{"compound": "stannite Cu2CdSnS4", "space_group": "I-42m", "system": "Ni on Sn's site, in the growth that favours it most", "method": "r²SCAN with HSE06 band edges", "formation energy (EF = Eg/2) [eV]": 1.11}
{"compound": "LaCuHf2N4", "space_group": "Cmcm", "system": "point defect Cu_{Hf}, chemical potential limit: equilibrium with host decomposition phases", "method": "r²SCAN with HSE06 band edges", "formation energy (EF = Eg/2) [eV]": 2.89}
{"compound": "MgHgS2", "space_group": "P3m1", "system": "point defect Hg_{Mg}, Δμ at the growth limit of lowest defect ΔHf", "method": "r²SCAN with HSE06 band edges", "formation energy (EF = Eg/2) [eV]": 0.04}
{"compound": "MgO", "space_group": "Fm-3m", "system": "interstitial Zn, in the growth that favours it most", "method": "r²SCAN with HSE06 band edges", "remark": "further charges may be stable", "formation energy (EF = Eg/2) [eV]": 7.25}